PBE+U predicts that GdEuReC$_{2}$ (Pnma) has a volume of the conventional unit cell (20 atoms) of 369.4 Å³.
r²SCAN predicts that MgIr$_{2}$Al (Fm$\bar{3}$m) has a cell volume V of 222.9 Å³ and a number of formula units Z of 4.
PBEsol predicts that BeSe (P6$_{3}$/mmc) has a unit cell volume (Z = 2) of 57.71 Å³.
PBE gives MgZn (R$\bar{3}$m) a unit-cell volume (hexagonal axes) of 112.9 Å³, a number of atoms in the cell of 6 and a volume per atom of 18.81 Å³.
r²SCAN gives Cs2RbLuF6 (Fm-3m) a unit cell volume (40 atoms) of 878.0 Å³ and a volume per atom of 21.95 Å³.
HSE06 gives Ta$_{8}$MnMo (P$\bar{1}$) a volume of the unit cell of 171.2 Å³ and a number of atoms in the cell of 10.
PBE predicts that NiW2 (Fm-3m) has a volume of the unit cell of 192.7 Å³ and a number of atoms in the cell of 12.
r²SCAN predicts that Ba$_{2}$Si$_{3}$ (Cmcm) has a unit cell volume (20 atoms) of 550.4 Å³.